Calculated properties

Within r2SCAN, tetragonal ordered La$_3$Mg$_{0.5}$Zn$_{0.5}$ (I4/mmm) is found to have a volume of 33.8 Å³ per atom.
tetragonal F8 Na2 Sr1 Zr1 (I$\bar{4}$) was studied in r2SCAN, where its energy above hull equals 21 meV/atom, its cohesive energy equals 5.16 eV/atom and its density equals 3.73 g/cm³.
In the lab, H1 Na1 Se1 (II, R-3m) shows a formation enthalpy of -27.8 kcal/mol. tetragonal H1 Na1 Se1 (I4mm) was studied in rev-vdW-DF2, where its formation energy equals -0.53 eV per atom.
Within r2SCAN shifted to the HSE06 gap, RbNa3(NO3)4 (R32) is found to have a refractive index at 589 nm (across c) of 1.64 and a refractive index at 589 nm (along c) of 1.36.
SrCo6O11 (P63/mmc) was studied in r2SCAN+U, where its field gradient Vzz (Sr) equals -3.90 ×10²¹ V/m², its field gradient's asymmetry (Sr) equals 0.03, its quadrupole coupling size (Sr) equals 28.7 MHz and its highest NQR line (Sr) equals 4.79 MHz.
Ba4Zr3TiO12 (P4/mmm) (at 6 GPa) was studied in PBEsol, where its electron effective mass equals 0.68 electron masses.
the trigonal As1 O6 Sb1 Zn1(10$\bar{1}$3) surface (P$\bar{3}$1c) (outermost layer half a layer of O, subsurface SbO$_2$, Zn, SbO$_2$, 2 O and O, from the bulk band edges) was studied in r2SCAN, where its surface ionization energy equals 8.10 eV.
Within HSE06, aluminum incorporated on the beryllium sublattice in monoclinic Be2 O10 P3 Rb1 (C2/c) is found to have a transition level above valence band (+1/-1) of 5.37 eV and a transition level below conduction band (+1/-1) of 2.23 eV.
Within r2SCAN+rVV10 shifted to the HSE06 gap, cubic Cl6 Cs2 Se1 (Fm$\bar{3}$m) is found to have an onset of direct absorption at 10 per μm of 3.56 eV, a direct absorption at 589 nm of 0.00 per μm and an efficiency of an ideal solar cell 0.5 μm thick by direct absorption of 1.2 %.
A neutral cobalt vacancy defect (site 1 of 2) in tetragonal Co3 Mn4 Rh1 (I4/mmm) (calculated in a cell of 32 atoms) was studied in PBEsol, where its density of states within about 0.4 eV of the Fermi level equals 0.903 states/eV per atom, its spin polarisation near the Fermi level equals 57.89 %, its net spin moment of the cell equals 64.38 μB and its largest spin moment on one atom equals 2.967 μB.
Within r2SCAN, the 2H-CuScO$_2$(21$\bar{3}$0) surface (outermost layer CuO$_2$, subsurface 2 Sc) is found to have an outer atoms move out from slab middle (Cu) of -0.11 Å and an outer atoms move out from slab middle (O) of -0.04 Å.
Within HSE06, monoclinic Li1 Na1 Se3 U1 (C2/m) is found to have a computed band gap of 2.20 eV.